PET-OMat-S (machine-learned potential) predicts that Zr3N2 (No. 160) has a unit cell volume (hexagonal axes) of 220.1 Å³ and a number of atoms in the cell of 15.